## monoclinic Ge$_5$Si$_3$C$_6$ (space group Cm)
GGA-PBEsol results
remark: doubtful: it relaxed to a cell whose proportions differ from the given one's by over 8%
density of states within about 0.4 eV of the Fermi level: 0.115 states/eV per atom